r2SCAN run on indium ruthenium oxide InRuO3 [P2/c] finished: total magnetic moment = 0.00 μB/formula unit
r²SCAN+U run on Nb2VO4 [P1] (remark: the magnetic order is undecided) finished: total spin moment = 0.33 μB/formula unit
r²SCAN+D4 run on (CH4O)2(Br2) [P21/c] finished: magnetic moment = 0.00 μB/formula unit
r²SCAN+rVV10 run on rubidium scandium neptunium sulfide Rb3Sc2NpS6 [C2/m] finished: net magnetisation = 0.00 μB per formula unit
r²SCAN+D4 run on HgCl·H2O [C2] finished: net magnetic moment = 0.00 μB/formula unit
RS-DDH run on Gd2O2Se [P-3m1] (remark: other calculations of this phase find no net moment) finished: magnetic moment = 14.0 μB/formula unit
r2SCAN run on Ni8SiP2 [Immm] finished: net magnetic moment = 0.00 μB/formula unit
r2SCAN run on manganese palladium chromium sulfide MnPdCr4S8 [F-43m] finished: magnetic moment per formula unit = 15.00 μB
r2SCAN run on hafnium titanium ruthenium germanide HfTiRu4Ge2 [R-3m] finished: magnetic moment = 0.00 μB per formula unit
PBE run on HFeO2 [P-1] finished: magnetic moment = 0.00 μB per formula unit
r2SCAN run on intermetallic YNi2 [P6/mmm] finished: net magnetisation = 0.00 μB per formula unit
r2SCAN run on CdGeS3 [I-42d] finished: total spin moment per formula unit = 0.00 μB